First-principles data

[r²SCAN+D3(BJ)] n-decane (C10H22) (remark: doubtful): hole mass (harmonic mean over directions) = 2.716 m_e
[r²SCAN + SOC] Ba4AgSb3O12 in Im-3m (remark: The undoped crystal's own electrons and holes change the coefficient by 10 μV/K or more up to 10¹⁹ per cm³ at 600 K and up to 10²⁰ at 900 K, and the second set's often at heavier doping and lower temperature too. Those values, of which some even have their sign reversed, hang on the gap, and on giving electrons and holes the same relaxation time. r2SCAN usually makes a gap too narrow. HSE06 gives these bands a gap of 1.23 eV): undoped Seebeck coefficient (300 K) = -468 μV/K, undoped Seebeck coefficient (600 K) = -254 μV/K, undoped Seebeck coefficient (900 K) = -189 μV/K
[r²SCAN+rVV10] C18H16BrS8 in P-1: absorption of a small sphere in water (400 to 700 nm) = 5.5 μm²/μm³, absorption of a small sphere in water (700 to 1350 nm) = 0.20 μm²/μm³
[r²SCAN+U] copper(II) niobate in C2: mean Bader basin volume (Cu) = 8.6 Å³, mean Bader basin volume (Nb) = 9.2 Å³, mean Bader basin volume (O) = 12.2 Å³
[N12-SX] Ba2CdWO6 in I4/m, at 2 GPa: calculated band gap = 4.81 eV
[r²SCAN+rVV10] C7H7Cl2NO2S in P-1: mean electron effective mass = 2.00 m_e
[r²SCAN+rVV10] GeAsS in Pnna: shear modulus = 18.1 GPa, Young's modulus = 44.8 GPa, Poisson ratio = 0.24, density = 4.12 g/cm³, hydrostatic bulk modulus = 22.5 GPa, universal anisotropy index = 3.1
[r²SCAN+rVV10] Sc2Te5O13 in P-1: rms displacement at 298 K (O, a) = 0.105 Å, rms displacement at 298 K (O, b) = 0.102 Å, rms displacement at 298 K (O, c) = 0.101 Å